When SrAg2Te2 (P-3m1, no. 164) is calculated with r2SCAN+rVV10 shifted to the HSE06 gap, the calculated blueshift of the absorption onset from the bandgap is 0.09 eV, the photon energy hν at the 10 per micron onset of direct absorption is 2.76 eV, the coefficient of direct absorption for 589 nm light is 3.2 per μm and the maximum theoretical PV efficiency for a 0.5-micrometer-thick absorber (direct absorption only) is 24.7 %.
We ran DFT-HSE06 on anti-K2NiF4-type Ca4As2O(101) (terminated by Ca over As, from the bulk band edges) and found that its conduction band minimum below the vacuum level is 1.30 eV.